Simulation summary

The (010) surface of Sc2Ga3AlN6 (space group Cmmm) (19.2 Å film) was studied in HSE, where its calculated energy band gap equals 1.52 eV.
FeMgF₅ (space group P2₁/c) was studied in HSE, where its calculated energy band gap equals 5.15 eV.
W₂TiTa₃C₃ (space group P3m1) was studied in HSE, where its calculated energy band gap equals 0.00 eV.
Within r²SCAN, Cr₂BaS₄ (space group Pmmn) is found to have a calculated energy band gap of 1.89 eV.